Calculations on RaSnWO6 [Cmcm, #63] with DFT (r2SCAN) yield a magnetic moment of 0.00 μB/formula unit.
Calculations on Na2WBr6 [R-3, #148] with r2SCAN+rVV10 yield a total spin moment per formula unit of 2.00 μB.
With r2SCAN+rVV10, we obtain for PtHgSb [F-43m, #216] a magnetic moment of 0.00 μB/formula unit.
With DFT (r2SCAN), we obtain for NaMnSb2 [P4/nmm] a total magnetization of 0.00 μB per formula unit.